formula, symmetry, system, theory, remark, result, measured
YAg₆Al₄, #187, -, r2SCAN, -, stiffness matrix element C11 135 GPa; stiffness matrix element C12 95.6 GPa; stiffness matrix element C13 65.9 GPa; stiffness matrix element C33 148 GPa; stiffness matrix element C44 37.6 GPa, -
PtSTe on WSe2, -, -, r2SCAN+rVV10 with HSE06 band edges, -, band offset CBM(PtSTe) − CBM(WSe₂) -0.240 eV, -
Y₆ZnTe₃S₂, #12, -, r2SCAN+rVV10, -, average interband ε₂ between 800 and 2500 nm 17, -
2D heterostructure SnSe₂/Mo₀.₅W₀.₅Te₂, -, -, r2SCAN+rVV10, "unreliable, as it has next to no gap", interlayer binding energy 15.36 meV/Å²; interlayer distance 3.656 Å; interfacial dipole shift 0.354 eV, -
BiScSe₃, #11, for T = 600 K, r2SCAN+rVV10, -, median mean free path of heat-carrying phonons 16 nm; median v_g of heat-carrying phonons 1.7 km/s; median τ_ph (heat carriers) 9.5 ps, -
orthorhombic GdAlO₃(100) on top of cubic GeTe(110), -, -, r2SCAN+rVV10 with HSE06 band edges, 4f levels left out, band offset VBM(GdAlO₃) − VBM(GeTe) -4.12 eV; band offset CBM(GdAlO₃) − CBM(GeTe) 2.43 eV, -
NbAuZnGa, Pmmm, -, r2SCAN, -, plasma frequency 4.34 eV; rms band velocity at the Fermi level 5.68 ×10⁵ m/s; ρ_0λ product 16.0 ×10⁻¹⁶ Ω m²; min. plasma freq. 3.78 eV; largest principal plasma frequency 4.65 eV; ρλ along the most favorable axis 12.9 ×10⁻¹⁶ Ω m², -
layered monoclinic germanium disulphide, -, "gallium-on-germanium substitution, 4e site at (0.17, 0.69, 0.78), most favorable growth conditions for the defect", r2SCAN+rVV10 with HSE06 band edges, -, E_form (E_F at midgap) 0.39 eV, -
Cd(C₂H₆OS)₂(SCN)₂, #2, -, r2SCAN+rVV10, -, electron effective mass along a direction 18° from [100] 1.6 m_e; effective electron mass along a direction 13° from [010] 8.2 m_e; electron effective mass at 5° from the normal to the ab plane 8.5 m_e, -
Ta₁₆GaC₈As₇, #187, -, r2SCAN, -, volume per atom 14.2 Å3/atom, -
GeVTe₄, #36, -, r2SCAN+rVV10, -, modulus of rigidity (G) 20.1 GPa; modulus of elasticity in tension 48.9 GPa; ν 0.21; mass density 6.28 g/cm³; incompressibility K 24.5 GPa; universal anisotropy index A^U 1.4, -
hexagonal diyttrium dioxide sulfide, -, magnesium-on-yttrium substitution, r2SCAN with HSE06 band edges, further charges may be stable, (0/−1) level relative to the valence band maximum 0.51 eV; (0/−1) level's depth below the conduction band minimum 3.63 eV, -
CaSc₂Au₃, #123, -, PET-MAD-S 1.6 (machine-learned potential), without LO-TO splitting, top zone-centre optical mode 230 1/cm, -
Cr₅Rh₆Ga, #71, -, r2SCAN, -, average net Bader charge per Cr atom 0.85 e; average net Bader charge per Rh atom -0.78 e; average net Bader charge per Ga atom 0.44 e, -
plumbous oxide, #44, "(001) biaxial strain, ε = +0.8%", B1WC, -, calculated energy gap 2.05 eV, "unstrained PbO (α, P4/nmm): band gap 1.96 eV (direct)"
TlSbO₄, #65, -, r2SCAN, -, heat of formation -1.19 eV/atom, -
CsK2NpO5, Immm, -, r2SCAN, -, number of 5f electrons per neptunium atom in filled states 3.5; occupied Np 5f band center relative to the valence band maximum -1.98 eV; number of 2p electrons per oxygen atom in filled states 4.7; occupied O 2p band center relative to the valence band maximum -1.94 eV, -
CaLa, #129, -, r2SCAN, -, bulk resistivity times mean free path along the axis where the product is largest 30.0 ×10⁻¹⁶ Ω m², -
RbAgSe₄, #19, "nitrogen-on-selenium substitution, Wyck. 4a, frac. coords. 0.14 0.36 0.82", r2SCAN+rVV10 with HSE06 band edges, -, (+1/0) level relative to the valence band maximum 0.36 eV; (+1/0) level's depth below the conduction band minimum 1.58 eV; (0/−1) level relative to the valence band maximum 1.11 eV; (0/−1) level's depth below the conduction band minimum 0.83 eV, -
ZnIn2Se2S2, P1, "N on Se's site, site 1a at 0.13 0.64 0.73, in the growth that favours it most", r2SCAN+rVV10 with HSE06 band edges, -, "defect formation energy ΔH_D,q (q = 0, E_F = E_V) 3.12 eV; defect formation energy ΔH_D,q (q = -1, E_F = E_V) 4.14 eV", -
WO3, Pbcm, holes, HSE06 with spin–orbit coupling, -, Seebeck coefficient α for a doping density of 1e+18/cm³ at 600 K 776 μV/K; Seebeck coefficient α for a doping density of 1e+19/cm³ at 600 K 578 μV/K; Seebeck coefficient α for a doping density of 1e+20/cm³ at 600 K 380 μV/K; Seebeck coefficient α for a doping density of 1e+21/cm³ at 600 K 186 μV/K, -
BaSrGaGe, #38, -, r2SCAN, -, N_5d(E_F) of Ba in states/(eV·Ba atom) 0.34; N_4d(E_F) of Sr in states/(eV·Sr atom) 0.43; N_4s(E_F) of Ga in states/(eV·Ga atom) 0.013; N_4p(E_F) of Ga in states/(eV·Ga atom) 0.60; N_4s(E_F) of Ge in states/(eV·Ge atom) 0.004; N_4p(E_F) of Ge in states/(eV·Ge atom) 0.22, -
ordered Mg₀.₅Zn₀.₅S, #115, -, HSE06, -, calculated energy gap 3.76 eV, -
BiSbTe3, R3m, -, HSE06, -, calculated min. direct gap 0.64 eV, -
Sr₂Rh₃PtAs₄, #115, -, r2SCAN, -, EFG V_zz (Sr) -0.42 ×10²¹ V/m²; Sr quadrupolar asymmetry parameter η_Q 0.42; magnitude of e²qQ/h at the Sr site 3.08 MHz; highest nuclear quadrupole resonance frequency of strontium 0.505 MHz, -
BeTe, P42/mnm, -, mBJ, -, calculated energy gap 2.65 eV, "BeTe (zinc blende, F-43m): band gap 2.8 eV (300 K, indirect, optical reflection)"
WRh₂, #71, fixed WCo₂ cell, PBEsol+DMFT, -, largest long-lived d-shell local moment in the paramagnetic state 0.046 Bohr magnetons; max. instantaneous d moment 1.236 Bohr magnetons; quasiparticle mass enhancement factor m*/m_b 1.073, -
NbWCo₄, #164, -, HSE06, -, mean density of states in a window of roughly ±0.4 eV centred on E_F 0.829 states/eV per atom, -
Fe₁₁Co₅, #123, -, r2SCAN, -, mass density 8.25 g/cm³; decomposition energy ΔE_d (compound minus competing phases) 4 meV/atom; cohesive energy per atom 4.84 eV/atom; Fermi-level density of states 0.39 per eV per atom, -
Pd₂CuAg₃, #2, -, r2SCAN, -, heat of formation -0.04 eV/atom, -
CaYMgAl, #99, -, r2SCAN, -, closest Y–Al contact distance 3.14 Å; closest Ca–Al contact distance 3.24 Å; closest Y–Mg contact distance 3.30 Å, -
"spinel cobalt(II,III) sulfide", -, for T = 600 K, r2SCAN, -, κ_lat 16 W m-1 K-1; monoisotopic lattice thermal conductivity 16 W m-1 K-1; phonon thermal conductivity κ_ph in grains of size 100 nm 8.7 W m-1 K-1; thermal diffusivity α (lattice only) 6.0 mm²/s; C_V per unit volume 2.65 MJ/(m³ K); heat-capacity-weighted relative anharmonic linewidth (% of phonon frequency) 0.94, -